Computed values

With LDA, we obtain for hcp Sc [P6_3/mmc, No. 194] a DOS within ~0.2 eV of EF of 1.849 states/eV per atom and an average vF of 2.574 10⁵ m/s.

With r2SCAN+rVV10, we obtain for a 2D sheet of CrSe2 (bilayer, 180° twist, Se on top of Cr) a DOS within ~0.2 eV of EF of 0.594 states/eV per atom, a spin polarization near the Fermi level of 65.12 %, a largest local spin magnetic moment μ_spin of 2.638 μ_B and a binding energy per unit area between the two layers of 0.363 J/m^2.

Calculations on CuBe2BS4 [Pc] (temperature: 300, carriers: holes, doping: 19) with r2SCAN yield a high-frequency dielectric constant ε∞ used in the AMSET calculation of 6.1, a static dielectric constant εs (AMSET input) of 7.8, an effective polar phonon energy of 74 meV and a longitudinal modulus used as AMSET input of 198 GPa.

Calculations on monoclinic NaBa2InBi4 [Cm, No. 8] with r2SCAN yield a density of 7.28 g cm⁻³, an E_coh per atom of 2.81 eV atom⁻¹ and a DOS at the Fermi level of 0.07 per eV per atom.

Calculations on orthorhombic antiperovskite Ca3SiO [Pnma, No. 62] with PBE yield a density of 2.59 g cm⁻³, a decomposition energy (negative if stable) of -16 meV atom⁻¹ and an E_coh per atom of 4.16 eV atom⁻¹.

With r2SCAN, we obtain for YH [Fm-3m] a magnetic moment per atom of 0.00 μB per atom.

With PBE, we obtain for orthorhombic Gd4Pt3Sb2 [Amm2, No. 38] a mean atomic volume of 24.5 Å³/atom.

Experimentally, InP (F-43m) at ambient pressure has a hole mass of 0.6 m_e (300 K). Calculations on zinc-blende InP (pressurized to 6 GPa) with PBEsol yield a directionally averaged hole effective mass (harmonic mean) of 0.159 m_0.

Calculations on orthorhombic CeRhSi2 [Cmcm, No. 63] with r2SCAN+rVV10 yield a maximum atomic magnetic moment μ_max of 0.65 μ_B, a net magnetization of 0.00 T, a modulus of the electron spin polarization P(EF) of 0.0 % and an energy gain of the FM state over the most stable alternative spin configuration of -4 meV per magnetic atom.

With r2SCAN+rVV10, we obtain for trigonal MnCoSb2 [P-3m1, No. 164] a maximum atomic magnetic moment μ_max of 3.76 μ_B, a net magnetization of 0.68 T, a modulus of the electron spin polarization P(EF) of 44 % and an energy gain of the FM state over the most stable alternative spin configuration of 50 meV per magnetic atom.

With r2SCAN+rVV10, we obtain for BaMgSn [P4/nmm] a magnetic moment per atom of 0.00 μB per atom.

Calculations on tetragonal PdPt4Cd4 [I4/mmm, No. 139] with a learned potential, at 300 K with vibrations, on a structure that the potential relaxed and DFT didn't yield a finite-temperature volume V at 300 K (MLIP, vibrations included) of 16.53 Å³/atom.

With SevenNet-l3i5 (machine-learned potential), we obtain for monoclinic TiIr3O8 [C2/m, No. 12] (+1.2% [010] uniaxial strain) an energy difference ΔE with respect to the unstrained lattice of 1.427 meV atom⁻¹ and an applied uniaxial stress (σ > 0 for tension) of 3.536 GPa.

With r2SCAN, we obtain for cubic Os2TaAl (110) [Fm-3m, No. 225] a vacuum work function of 4.79 eV.

Calculations on hexagonal TlAgCdSe2 [P6_3mc, No. 186] with r2SCAN+rVV10 yield a mean atomic volume of 26.6 Å³/atom.

In experiments on NaSn0.5Fe0.5S2 (alloy, trigonal, R-3m), the band gap is 1.5 eV (powder). Calculations on tetragonal Na2FeSnS4 [I-4, No. 82] with HSE06 yield a theoretical direct band gap of 2.58 eV.

Calculations on hexagonal TiNb2CN2 [P-6m2, No. 187] with r2SCAN yield a ρ0λ along c of 12.21 10⁻¹⁶ Ω m², a Poisson's ratio (Voigt–Reuss–Hill average) of 0.269, a polycrystalline longitudinal sound velocity of 8.439 km/s, a polycrystalline shear wave velocity of 4.745 km/s and an elastic-constant Debye temperature TD of 712.9 K.

With r2SCAN+rVV10, we obtain for CoNbTe2 [Pmna] a magnetic moment per atom of 0.00 μB per atom.

Calculations on H3CO–Si–Si(O)–Br dimers at +1.5% strain with VASP (PBE, half hole) yield an O 1s XPS peak shift of -0.80 eV.

When SrH2 (Pnma) is measured, the density is 3.269 g/cm³ (orthorhombic) and the cohesive energy is 2.69 eV per atom. Calculations on cotunnite-type SrH2 [Pnma] with r2SCAN yield a density of 3.35 g cm⁻³, a decomposition energy (negative if stable) of -573 meV atom⁻¹ and an E_coh per atom of 2.82 eV atom⁻¹.

Calculations on monoclinic ZrTi5N6 [C2/m, No. 12] with PET-OMat-S (machine-learned potential) (remark: without LO-TO splitting) yield a highest phonon wavenumber at q = 0 (without LO–TO splitting) of 604 cm-1.

With r2SCAN+rVV10, we obtain for CoPtO2 [R-3m] a magnetic moment per atom of 0.00 μB per atom.

With r2SCAN, we obtain for monoclinic AgPt(CN)3 [Cc, No. 9] a magnetic moment per atom of 0.00 μB per atom.

Calculations on cubic CsCaBr3 with PBE+D3(BJ) yield a theoretical energy gap of 4.52 eV.

Calculations on orthorhombic PdPtS2 [Pmmm, No. 47] with HSEsol yield an E_f of -0.61 eV atom⁻¹.

Calculations on LiSrPo3 [P4/nmm] with r2SCAN+rVV10, for the best-conducting or the mean polarisation yield a lowest plasmon energy for the most conductive or the average polarisation of 2.72 eV.

Calculations on monoclinic RbCuCoF6 [C2/c, No. 15] with r2SCAN yield a magnetic moment per atom of 0.00 μB per atom.

Calculations on cubic MnFe3N [Pm-3m, No. 221] with r2SCAN yield a density of 7.00 g cm⁻³, a decomposition energy (negative if stable) of 158 meV atom⁻¹, an E_coh per atom of 4.48 eV atom⁻¹ and a DOS at the Fermi level of 0.59 per eV per atom.

Calculations on trigonal MnNbCl6 [P312, No. 149] (double counting: following, kelvin: 600) with PBEsol+DMFT at 600 K, paramagnetic yield a paramagnetic DFT+DMFT gap of 0.0 eV, a maximum single-axis long-lived local moment of the paramagnetic phase from DMFT of 4.8 μ_B and a largest unscreened (instantaneous) local moment along one axis within DMFT of 4.85 μ_B.

With r2SCAN, we obtain for hexagonal K2GeF6 [P6_3mc, No. 186] an εs of 5.9.

Calculations on orthorhombic CaPdIn2 [Cmcm, No. 63] with r2SCAN yield an E_f of -0.71 eV atom⁻¹.

Calculations on CsCl-type NiGa (compare: structure) with PBEsol against the same structure yield a PBEsol energy relative to the lower-energy structure in its trial report of 17 meV atom⁻¹.